DFT results

* intermetallic Ba3Au4Ga4(114) slab in Immm, orthorhombic, Au-terminated, with Au and BaGa beneath: r2SCAN meta-GGA WF 2.92 eV
* hafnium iron nitride Hf3FeN in Cmcm, orthorhombic, (011) face: r2SCAN meta-GGA WF 3.81 eV
* intermetallic TaIrCo(10-10) slab in P63/mmc, hexagonal, 11.0 Å film: HSE06 hybrid DFT WF 3.75 eV
* intermetallic Mg2GaAl2(100) slab in P2/m, monoclinic, 13.0 Å film: r²SCAN+D3(BJ) WF 3.71 eV
* Pt2Mo-type MoNi2 in Immm, (051) surface, no spin: r2SCAN meta-GGA WF 4.88 eV
* Ba3Hf2KNb2O12(001) slab in P4/mmm, tetragonal: r²SCAN+rVV10 WF 1.71 eV
* lutetium protactinium nitride LuPa3N4 in R-3m, rhombohedral, (01-15) face: r2SCAN meta-GGA WF 2.26 eV
* zirconium nitride Zr3N2 in R-3c, rhombohedral, (11-20) face: r²SCAN+rVV10 WF 3.44 eV
* chromium diphosphide(20-1) slab in C2/m, monoclinic, P-terminated, with P and Cr beneath: r2SCAN meta-GGA WF 5.35 eV
* plutonium diantimonide(001) slab in Cmce, orthorhombic, Sb-terminated, with Pu beneath: r²SCAN+rVV10 WF 4.68 eV
* NiAs-type TiSb in P63/mmc, (10-12) surface, ending in Sb over 2 Ti: r2SCAN meta-GGA WF 4.12 eV
* intermetallic Ni2Pd(011) slab in Immm, orthorhombic: r2SCAN meta-GGA WF 4.48 eV